| Crystal | Symmetry | System | Method | Result |
|---|---|---|---|---|
| Ca2 O7 Sr1 Ti2 | I4/mmm, #139 | - | DFT (r2SCAN) | effective mass of electrons 0.66 mₑ |
| Fe3 La1 | R-3m, #166 | - | DFT (r2SCAN) | μ_0M_s 1.18 T; spin polarization P at the Fermi energy -49 % |
| Ag1 Cl1 F6 K2 | P-1, #2 | - | DFT (r2SCAN) | EFG Vzz (K) -1.29 ×10²¹ V/m²; potassium electric field gradient (EFG) asymmetry parameter 0.88; modulus of the potassium nuclear quadrupole coupling e²Qq/h 1.88 MHz; highest K NQR frequency 1.05 MHz; EFG Vzz (Ag) -22.7 ×10²¹ V/m²; silver electric field gradient (EFG) asymmetry parameter 0.01 |
| Pt1 S1 Si1 | Pca21, #29 | - | DFT (r2SCAN) | energy above the convex hull 0.0 meV per atom; atomization energy per atom 5.26 eV per atom; ρ_calc 8.64 g/cm³; formation energy with SOC -0.816 eV per atom |
| As2 Ca1 Ni2 O8 | R-3, #148 | - | r2SCAN+U | elastic shear modulus 42.3 GPa; Young's modulus E 109 GPa; Poisson's ratio σ 0.29; ρ_calc 4.83 g/cm³; bulk modulus −V(∂P/∂V) 75.3 GPa; universal anisotropy index A^U 0.70 |
| Ca2Pd3Sb | R-3m | - | DFT (r2SCAN) | Pd 4d orbital occupancy per atom 9.5; occupied Pd 4d band centre relative to EF -3.20 eV; Sb 5s orbital occupancy per atom 1.6; occupied Sb 5s band centre relative to EF -10.31 eV; Sb 5p orbital occupancy per atom 3.9; occupied Sb 5p band centre relative to EF -3.99 eV |
| Co2 Sn4 Zn1 | R-3m, #166 | - | DFT (r2SCAN) | elastic tensor component C11 159 GPa; elastic tensor component C12 65.5 GPa; elastic tensor component C13 59.2 GPa; elastic tensor component C33 177 GPa; elastic tensor component C44 44.9 GPa; elastic tensor component C14 -11.1 GPa |
| Ba1 Mg2 P2 | P-3m1, #164 | holes | HSE06 + SOC | absolute Seebeck coefficient S(T = 900 K) at doping level N = 1e+18 cm⁻³ 726 μV/K; absolute Seebeck coefficient S(T = 900 K) at doping level N = 1e+19 cm⁻³ 528 μV/K; absolute Seebeck coefficient S(T = 900 K) at doping level N = 1e+20 cm⁻³ 333 μV/K; absolute Seebeck coefficient S(T = 900 K) at doping level N = 1e+21 cm⁻³ 160 μV/K |
| CoPd2Se2 | Ibam | - | DFT (r2SCAN) | elastic shear modulus 45 GPa; Young's modulus E 119 GPa |
| Mo2 O12 P3 | P-1, #2 | - | r2SCAN+U | bulk modulus K 58 GPa |
| 2H-LiNbS2 | P63/mmc | - | r2SCAN shifted to the HSE06 gap | ordinary refractive index at 589 nm 5.08; index of refraction for c-polarized light (589 nm) 3.12 |
| Fe5 Pt4 | I4/mmm, #139 | - | DFT (r2SCAN) | avg. imaginary dielectric constant from band-to-band transitions (800–2500 nm) 36.7; ⟨σ_abs⟩/V over the 700–1350 nm band for a small sphere in H₂O 4.7 μm² per μm³; ⟨σ_abs⟩/V over the 400–700 nm band for a small sphere in H₂O 12.4 μm² per μm³ |
| NaLi2AsBr6 | R-3 | - | DFT (PBEsol) | lowest optical-branch frequency at the BZ center (negative for an imaginary mode) 63.76 cm⁻¹; one-third of the trace of the high-frequency dielectric tensor 4.097; mean long-wavelength refractive index 2.024; refractive index difference ne − no -0.250 |
| La1 P3 Sr3 | P213, #198 | conduction electrons | HSE06 + SOC | absolute Seebeck coefficient S(T = 600 K) at doping level N = 1e+18 cm⁻³ -711 μV/K; absolute Seebeck coefficient S(T = 600 K) at doping level N = 1e+19 cm⁻³ -513 μV/K; absolute Seebeck coefficient S(T = 600 K) at doping level N = 1e+20 cm⁻³ -319 μV/K; absolute Seebeck coefficient S(T = 600 K) at doping level N = 1e+21 cm⁻³ -147 μV/K |
| Al6 Ga2 Mg1 | C2/m, #12 | - | DFT (r2SCAN) | density of states at the Fermi level 0.35 per eV per atom |
| AgHgAsS3 | Cc | at 300 K | DFT (r2SCAN) | phonon thermal conductivity 0.36 W/(m·K); phonon thermal conductivity of the isotopically pure crystal 0.36 W/(m·K); κph with boundary scattering for 100 nm grains 0.32 W/(m·K); lattice thermal diffusivity (D_lat) 0.21 mm²/s; constant-volume heat capacity 1.70 MJ/(m³ K); Cv-weighted anharmonic phonon linewidth as % of frequency 7.9 |